Computed values

Compound; Symmetry; Theory; Cell volume (Z = 2) [Å³]; Volume per atom [Å³]
Nb5Pb; Cmmm, orthorhombic; DFT-PBEsol; 220.5; 18.37